Computed values

[r2SCAN+U] tetragonal RaFe₂AmO₅ (#129): unit cell volume = 249.8 Å³, number of formula units Z = 2
[r²SCAN] orthorhombic Ni₅RuGa₆ (#65): unit cell volume (24 atoms) = 293.8 Å³
[r2SCAN+U] monoclinic Na₃Ca₂PuO₆ (#12): unit cell volume = 328.3 Å³, number of formula units Z = 2
[r²SCAN] Sr5Au3 (I4/mcm): unit cell volume (Z = 4) = 1067 Å³, volume per atom = 33.34 Å³